Compound & Symmetry & Case & Method & Remark & Result \\
\hline
largely disordered Ca3Pd electrode on a-HfO2, with 2 O/nm² at the interface & - & - & r²SCAN & a learned potential made the glass; this method failed its lab check & effective gate work function φm,eff 3.259 eV \\
Rb2LaF6 & P-62m & - & r²SCAN & - & magnetic moment 0.11 μB per atom \\
LiTl2AgS4 & I-4 & - & r²SCAN+rVV10 & - & VB1–VB2 splitting 0.00 eV \\
TiRhAu2 & P4/nmm & - & r²SCAN & - & real part of the dielectric constant at a wavelength of 633 nm 12; optical dielectric constant (imaginary part, 633 nm) 26 \\
Ba4LaMg5 & P4/mmm & - & r²SCAN & - & calculated band gap 0.00 eV \\
Tl2NiCl2F2 & C2/m & - & r²SCAN+U+rVV10 & - & site-averaged Ni spin moment (incl. induced contributions) 2 μB \\
Mg0.631Ca0.369O & Fm-3m & substitutionally disordered alloy & r²SCAN & - & heat of formation -2.96 eV/atom \\
Cs2Pt(SeO3)2 & C2/m & - & r²SCAN shifted to the HSE06 gap & - & threshold energy for direct absorption of 1 per micrometer 3.82 eV; calculated E_onset − Eg 0.42 eV; threshold energy for direct absorption of 10 per micrometer 4.77 eV; optical absorption coefficient for vertical transitions at a wavelength of 589 nm 0.00 per μm; theoretical maximum power conversion efficiency of a 0.5 μm thick solar cell from direct absorption 0.3 % \\